Task: estimate the r²SCAN+rVV10 result for tetragonal LaOBr(001) on face-centered cubic Pt(100) (remark: this method missed its lab check).
Answer: cross-plane DC dielectric constant of the film 11.1

Q: What does r²SCAN+rVV10 give for hexagonal BN(0001) on face-centered cubic Pd(111) (remark: this method missed its lab check)?
A: The cross-plane DC dielectric constant of the film is 3.25.